Simulation summary

[DFT (r2SCAN)] tetragonal UB₄ (uranium tetraboride) (P4/mbm): spin moment at the U site = 1.82 Bohr magnetons